Calculated properties

cubic Ru3Ti in #221 / GGA-PBEsol / unit cell volume (Z = 1) 55.07 Å³
orthorhombic Au2Sr2Sb in #71 / PET-OMat-S (machine-learned potential) / unit cell volume 283.8 Å³ / number of formula units Z 2
LaZrNi2P2 in P-3m1 / r²SCAN / unit cell volume 101.3 Å³ / number of formula units Z 1
tetragonal AlGaIr2Mn2Ti2 in #115 / DFT-LDA / cell volume V 103.3 Å³ / number of formula units Z 1 / volume per atom 12.91 Å³
rock-salt TlCl in Fm-3m / GGA-PBEsol / cell volume (Z = 4) 253.4 Å³
monoclinic FeNaO2 in #12 / PET-OMat-S (machine-learned potential) (remark: doubtful) / cell volume V 87.82 Å³ / number of atoms in the cell 8
monoclinic Ga2InSc3N6 in #8 / GGA-PBEsol / volume of the unit cell 259.8 Å³ / number of atoms in the cell 24
orthorhombic SnIn3Cu2Ag2 in #25 / r²SCAN / unit-cell volume 155.8 Å³ / number of atoms in the cell 8
tetragonal SnNiAg2 in #129 / GGA-PBEsol / cell volume (8 atoms) 129.0 Å³
TiCoIrAl in Pmmm / OFR2 / conventional cell volume (Z = 1) 53.09 Å³ / volume per atom 13.27 Å³
Si(NH3)H4 in Cm / r²SCAN+rVV10 / unit cell volume 203.0 Å³ / number of atoms in the cell 18 / volume per atom 11.28 Å³
rhombohedral AlBeCuO3 in #166 / r²SCAN / cell volume V (hexagonal axes, Z = 6) 317.2 Å³ / volume per atom 8.810 Å³
monoclinic Ni2Li5N3 in #12 / r²SCAN / unit cell volume 488.4 Å³ / number of atoms in the cell 40
rhombohedral Al2NP in #160 / GGA-PBEsol / cell volume V (hexagonal axes) 179.3 Å³ / number of atoms in the cell 12
hexagonal Pb2RuHf6 in #189 / r²SCAN / unit cell volume (Z = 1) 195.0 Å³
monoclinic NbTa3Ti4Ga4O24 in #6 / r²SCAN+rVV10 / unit cell volume 383.4 Å³ / number of formula units Z 1